Computed values

| formula | space group | functional | result |
|---|---|---|---|
| LiB | P6_3/mmc, No. 194 | r²SCAN | electrons per atom (filled shells, B 2p) 2.9; band centre from the Fermi level (filled shells, B 2p) -3.90 eV |
| CaLaFeCrO6 | Pc | r2SCAN+U | electrons per atom (filled shells, Cr 3d) 3.9; band centre from the valence band top (filled shells, Cr 3d) -3.03 eV; electrons per atom (filled shells, O 2p) 5.0; band centre from the valence band top (filled shells, O 2p) -2.67 eV |
| La5Ag2C2 | Pbam, No. 55 | r²SCAN | electrons per atom (filled shells, C 2p) 3.0; band centre from the Fermi level (filled shells, C 2p) -3.60 eV |
| Y11Ni4In9 | Cmmm | r²SCAN | electrons per atom (filled shells, In 5p) 2.3; band centre from the Fermi level (filled shells, In 5p) -2.22 eV |
| TlBaPSe4 | P2_1/m, No. 11 | r2SCAN+rVV10 | electrons per atom (filled shells, Se 4p) 4.6; band centre from the valence band top (filled shells, Se 4p) -1.93 eV |
| LaHfB4 | P6/mmm | r²SCAN | electrons per atom (filled shells, La 5d) 2.2; band centre from the Fermi level (filled shells, La 5d) -2.59 eV; electrons per atom (filled shells, La 4f) 0.2; band centre from the Fermi level (filled shells, La 4f) -1.50 eV; electrons per atom (filled shells, Hf 5d) 2.9; band centre from the Fermi level (filled shells, Hf 5d) -3.71 eV |
| FeSc7Br12 | R-3, No. 148 | r2SCAN+rVV10 | electrons per atom (filled shells, Fe 3d) 7.0; band centre from the valence band top (filled shells, Fe 3d) -1.58 eV; electrons per atom (filled shells, Sc 3d) 1.8; band centre from the valence band top (filled shells, Sc 3d) -2.74 eV; electrons per atom (filled shells, Br 4p) 5.4; band centre from the valence band top (filled shells, Br 4p) -4.99 eV |
| KBa2Ga2F11 | I4/mmm, No. 139 | r²SCAN | electrons per atom (filled shells, K 3p) 6.0; band centre from the valence band top (filled shells, K 3p) -9.27 eV; electrons per atom (filled shells, Ba 5p) 5.9; band centre from the valence band top (filled shells, Ba 5p) -8.17 eV; electrons per atom (filled shells, Ga 4s) 0.4; band centre from the valence band top (filled shells, Ga 4s) -4.55 eV |
| W2Rh3B5 | Imm2 | r²SCAN | electrons per atom (filled shells, W 5d) 4.8; band centre from the Fermi level (filled shells, W 5d) -3.70 eV; electrons per atom (filled shells, Rh 4d) 8.1; band centre from the Fermi level (filled shells, Rh 4d) -3.49 eV; electrons per atom (filled shells, B 2p) 2.4; band centre from the Fermi level (filled shells, B 2p) -4.93 eV |
| HfZr6Zn2 | P-1 | r²SCAN | electrons per atom (filled shells, Hf 5d) 3.1; band centre from the Fermi level (filled shells, Hf 5d) -1.49 eV; electrons per atom (filled shells, Zr 4d) 3.3; band centre from the Fermi level (filled shells, Zr 4d) -1.32 eV; electrons per atom (filled shells, Zn 3d) 9.9; band centre from the Fermi level (filled shells, Zn 3d) -6.97 eV |
| LaAcCuSe4 | P2_1/m, No. 11 | r2SCAN+rVV10 | electrons per atom (filled shells, Ac 5f) 0.4; band centre from the Fermi level (filled shells, Ac 5f) -2.77 eV; electrons per atom (filled shells, Se 4p) 4.6; band centre from the Fermi level (filled shells, Se 4p) -3.25 eV |
| Pd3Au2Ga | Cmmm, No. 65 | r²SCAN | electrons per atom (filled shells, Ga 4p) 2.1; band centre from the Fermi level (filled shells, Ga 4p) -4.27 eV |
| MgRh2Zn2 | C2/m, No. 12 | r²SCAN | electrons per atom (filled shells, Rh 4d) 8.8; band centre from the Fermi level (filled shells, Rh 4d) -2.15 eV; electrons per atom (filled shells, Zn 3d) 10; band centre from the Fermi level (filled shells, Zn 3d) -7.24 eV |
| K2Sc2UTe6 | C2/m | r2SCAN+rVV10 | electrons per atom (filled shells, Te 5s) 1.7; band centre from the valence band top (filled shells, Te 5s) -10.53 eV; electrons per atom (filled shells, Te 5p) 4.7; band centre from the valence band top (filled shells, Te 5p) -2.12 eV |
| MgPd8Au2 | C2/m, No. 12 | r²SCAN | electrons per atom (filled shells, Pd 4d) 9.4; band centre from the Fermi level (filled shells, Pd 4d) -2.33 eV; electrons per atom (filled shells, Au 5d) 9.7; band centre from the Fermi level (filled shells, Au 5d) -4.01 eV |
| Co7Pd | Fm-3m, No. 225 | r²SCAN | electrons per atom (filled shells, Pd 4d) 9.3; band centre from the Fermi level (filled shells, Pd 4d) -4.25 eV; electrons per atom (filled shells, Co 3d) 7.7; band centre from the Fermi level (filled shells, Co 3d) -2.93 eV |
| Sr2NiZrO6 | Fm-3m | r2SCAN+U | electrons per atom (filled shells, Ni 3d) 7.9; band centre from the valence band top (filled shells, Ni 3d) -4.14 eV; electrons per atom (filled shells, Zr 4d) 1.9; band centre from the valence band top (filled shells, Zr 4d) -3.27 eV; electrons per atom (filled shells, O 2p) 5.0; band centre from the valence band top (filled shells, O 2p) -2.23 eV |
| LaNiAl3 | Pnma, No. 62 | r²SCAN | electrons per atom (filled shells, La 5d) 2.4; band centre from the Fermi level (filled shells, La 5d) -1.99 eV; electrons per atom (filled shells, La 4f) 0.2; band centre from the Fermi level (filled shells, La 4f) -1.42 eV; electrons per atom (filled shells, Ni 3d) 8.9; band centre from the Fermi level (filled shells, Ni 3d) -2.25 eV |
| LuRu3B2 | P6/mmm, No. 191 | r²SCAN | electrons per atom (filled shells, B 2p) 2.4; band centre from the Fermi level (filled shells, B 2p) -4.00 eV |
| Ba3TlBr | P2_1/m, No. 11 | r2SCAN+rVV10 | electrons per atom (filled shells, Br 4p) 5.8; band centre from the Fermi level (filled shells, Br 4p) -5.68 eV |
| ordered CdI0.5Br1.5 | C2/m, No. 12 | r2SCAN+rVV10 | electrons per atom (filled shells, Cd 4d) 10; band centre from the valence band top (filled shells, Cd 4d) -7.63 eV; electrons per atom (filled shells, I 5p) 5.5; band centre from the valence band top (filled shells, I 5p) -1.48 eV; electrons per atom (filled shells, Br 4p) 5.6; band centre from the valence band top (filled shells, Br 4p) -2.02 eV |
| C14H8O3 | P21212 | r2SCAN+rVV10 | electrons per atom (filled shells, C 2p) 2.7; band centre from the valence band top (filled shells, C 2p) -4.63 eV; electrons per atom (filled shells, H 1s) 0.7; band centre from the valence band top (filled shells, H 1s) -5.41 eV; electrons per atom (filled shells, O 2p) 4.3; band centre from the valence band top (filled shells, O 2p) -3.85 eV |
| Ba5As2O2 | Ima2, No. 46 | r2SCAN+rVV10 | electrons per atom (filled shells, Ba 5p) 5.9; band centre from the valence band top (filled shells, Ba 5p) -12.81 eV; electrons per atom (filled shells, As 4s) 1.8; band centre from the valence band top (filled shells, As 4s) -8.70 eV; electrons per atom (filled shells, As 4p) 4.8; band centre from the valence band top (filled shells, As 4p) -0.75 eV |
| Cs4CaPb3F12 | Im-3m, No. 229 | r²SCAN | electrons per atom (filled shells, Cs 5p) 5.9; band centre from the valence band top (filled shells, Cs 5p) -7.61 eV; electrons per atom (filled shells, Pb 6s) 1.9; band centre from the valence band top (filled shells, Pb 6s) -5.36 eV; electrons per atom (filled shells, Pb 6p) 0.7; band centre from the valence band top (filled shells, Pb 6p) -4.53 eV |
| AgAl6 | R-3, No. 148 | r²SCAN | electrons per atom (filled shells, Ag 4d) 9.7; band centre from the Fermi level (filled shells, Ag 4d) -6.13 eV; electrons per atom (filled shells, Al 3p) 2.1; band centre from the Fermi level (filled shells, Al 3p) -4.51 eV |
| Sc2NiPt3 | Cmmm, No. 65 | r²SCAN | electrons per atom (filled shells, Sc 3d) 1.9; band centre from the Fermi level (filled shells, Sc 3d) -3.06 eV; electrons per atom (filled shells, Ni 3d) 8.9; band centre from the Fermi level (filled shells, Ni 3d) -1.46 eV; electrons per atom (filled shells, Pt 5d) 9.0; band centre from the Fermi level (filled shells, Pt 5d) -3.74 eV |
| SrIn2Bi | P4/mmm, No. 123 | r2SCAN+rVV10 | electrons per atom (filled shells, In 5s) 1.5; band centre from the Fermi level (filled shells, In 5s) -4.90 eV; electrons per atom (filled shells, In 5p) 1.9; band centre from the Fermi level (filled shells, In 5p) -2.72 eV; electrons per atom (filled shells, Bi 6s) 1.8; band centre from the Fermi level (filled shells, Bi 6s) -10.85 eV |
| MgCrV(PO4)2F2 | P-1 | r2SCAN+U | electrons per atom (filled shells, O 2p) 5.1; band centre from the valence band top (filled shells, O 2p) -4.32 eV; electrons per atom (filled shells, F 2p) 5.7; band centre from the valence band top (filled shells, F 2p) -5.95 eV |
| Co5Ni | Cmmm, No. 65 | r²SCAN | electrons per atom (filled shells, Co 3d) 7.7; band centre from the Fermi level (filled shells, Co 3d) -3.02 eV; electrons per atom (filled shells, Ni 3d) 8.8; band centre from the Fermi level (filled shells, Ni 3d) -2.47 eV |
| Zr4TiSiSb2 | I4/mcm, No. 140 | r²SCAN | electrons per atom (filled shells, Zr 4d) 3.3; band centre from the Fermi level (filled shells, Zr 4d) -1.99 eV; electrons per atom (filled shells, Ti 3d) 3.0; band centre from the Fermi level (filled shells, Ti 3d) -1.40 eV; electrons per atom (filled shells, Si 3p) 2.9; band centre from the Fermi level (filled shells, Si 3p) -3.40 eV |
| Cs6VCl8 | Fm-3m, No. 225 | r2SCAN+U+rVV10 | electrons per atom (filled shells, Cs 5p) 6.0; band centre from the valence band top (filled shells, Cs 5p) -8.45 eV; electrons per atom (filled shells, V 3d) 3.6; band centre from the valence band top (filled shells, V 3d) -0.70 eV; electrons per atom (filled shells, Cl 3p) 5.8; band centre from the valence band top (filled shells, Cl 3p) -3.04 eV |
| Ti4PTe5 | C2/m, No. 12 | r²SCAN | electrons per atom (filled shells, Te 5p) 4.4; band centre from the Fermi level (filled shells, Te 5p) -2.83 eV |